Simulation summary

Mg2Ti3O8 (P6_3mc, #186), magnesium-site vacancy (VMg), site 2b at 1/3 2/3 0, in the growth that favours it most | r2SCAN with HSE06 band edges | charge-state +4 formation energy (E_F at the VB maximum): -1.70 eV | charge-state +3 formation energy (E_F at the VB maximum): -0.82 eV | charge-state +2 formation energy (E_F at the VB maximum): 0.49 eV | charge-state +1 formation energy (E_F at the VB maximum): 2.50 eV | charge-state -2 formation energy (E_F at the VB maximum): 6.38 eV
ScPdCu3Ni (R3m, #160), +1% biaxial strain in the (0001) plane | PET-OMat-S (machine-learned potential) | strain-induced change in total energy: 1.850 meV/atom | mean in-plane stress σ_∥ (positive = tensile): 2.170 GPa
teepleite (Na2[B(OH)4]Cl) | r2SCAN meta-GGA | energy spacing of the two uppermost valence bands: 0.16 eV
Zr2Co3Ir (R-3m, #166) | r2SCAN meta-GGA | net magnetization: 0.65 μ_B/atom
I-42d AgInTe2(001) on C2/m Al2O3(100) | r2SCAN+rVV10 | work of separation: 0.169 J/m2 | closest atomic contact across the interface: 3.25 Å | interfacial dipole: -0.00307 eV
TiMnFeGe (F-43m) | r2SCAN meta-GGA | electronic DOS at the Fermi energy: 0.47 per eV per atom
Ni8Ga (I4/mmm) | r2SCAN meta-GGA | Ni 3d partial density of states at the Fermi level per eV per Ni atom: 0.91 | Ga 4s partial density of states at the Fermi level per eV per Ga atom: 0.077 | Ga 4p partial density of states at the Fermi level per eV per Ga atom: 0.17
K4CuCl5 (Cmcm, #63) | HSE06 hybrid DFT | calculated lowest direct bandgap: 4.10 eV
RbLiZrF6 (P-31c) | r2SCAN meta-GGA | in-plane (ab) hole effective mass: 25 m₀ | hole effective mass along [001]: 18 m₀
amorphous Si41N30H29 at 2.366 g/cm³ | r2SCAN meta-GGA (remark: a learned potential made the glass) | static k value: 8.358
LaCo2BP (I4mm) | r2SCAN meta-GGA | imaginary part of the dielectric constant due to interband transitions at 3 eV: 13 | imaginary part of the dielectric constant due to interband transitions at 5 eV: 9.5
Ti5Mo4Al (P4/mmm, #123) | DFT (PBEsol) | cell volume per atom: 15.5 Å³/atom